InNiSc (space group #51)
functional: r²SCAN
distance to the convex hull: 0.0 meV/atom
atomisation energy per atom: 4.22 eV per atom
N(EF): 0.74 per eV per atom
bare Sommerfeld coefficient: 5.22 mJ/(mol K²)
density: 6.80 g/cm^3

YLa3P4 (space group #65)
functional: r2SCAN+rVV10
distance to the convex hull: 21 meV/atom
atomisation energy per atom: 5.72 eV per atom
N(EF): 0.03 per eV per atom
bare Sommerfeld coefficient: 0.64 mJ/(mol K²)
density: 4.94 g/cm^3